Formula & Symmetry & Functional & Remark & Result \\
\hline
Nb$_2$Se$_3$ (10-1) (P2$_1$/m) on a HfO$_2$ (10-1) (P2$_1$/c) substrate & - & r2SCAN+rVV10 & this method failed a lab check: work of separation & work of separation per unit area 0.60 J/m2 \\
Ta$_2$W$_4$Mo & R-3m & r2SCAN meta-GGA & - & d$_{NN}$(W–W) 2.68 Å; shortest Ta–Mo distance 2.76 Å \\